Simulation summary

DFT (r2SCAN) predicts that RuAl in Cmme has a DOS within ~0.2 eV of E_F of 0.916 states/eV per atom.
DFT (r2SCAN) predicts that Au5Zn3 in P4/mmm (+0.5% biaxial strain in the (001) plane) has a DOS within ~0.2 eV of E_F of 0.224 states/eV per atom, a strain energy E_s of 0.194 meV atom⁻¹ and a mean in-plane stress σ_∥ (positive = tensile) of 0.410 GPa.
SCAN+rVV10 gives orthorhombic InGaNSb in Pmn2₁, #31 a DOS within ~0.2 eV of E_F of 0.255 states/eV per atom.
DFT-PBEsol gives monoclinic CaY₃Pt₄Mg₂ in C2, #5 a DOS within ~0.2 eV of E_F of 0.601 states/eV per atom, a modulus of rigidity (Hill average) of 35.62 GPa, a VRH-averaged elastic modulus E of 95.26 GPa, a Hill-averaged Poisson ratio of 0.337, a longitudinal wave velocity of the polycrystalline aggregate of 4.027 km/s and a transverse wave speed c_T in a polycrystalline solid of 1.996 km/s.
r²SCAN+D3(BJ) gives hexagonal Sb₂Te a DOS within ~0.2 eV of E_F of 0.072 states/eV per atom.
hybrid DFT (HSE06) predicts that tetragonal AgGa₂Zn₅ in I4/mmm, #139 (remark: doubtful) has a DOS within ~0.2 eV of E_F of 0.253 states/eV per atom.
revTPSS predicts that rhombohedral Nb₂Co₃Cu in R3̄m, #166 has a DOS within ~0.2 eV of E_F of 1.356 states/eV per atom.
DFT (r2SCAN) predicts that monoclinic YAgCd in C2/m, #12 (remark: doubtful: it relaxed to a cell whose proportions differ from the given one's by over 8%) has a DOS within ~0.2 eV of E_F of 0.583 states/eV per atom, a modulus of rigidity (Hill average) of 16.54 GPa, a VRH-averaged elastic modulus E of 45.90 GPa, a Hill-averaged Poisson ratio of 0.388, a longitudinal wave velocity of the polycrystalline aggregate of 3.483 km/s and a transverse wave speed c_T in a polycrystalline solid of 1.492 km/s.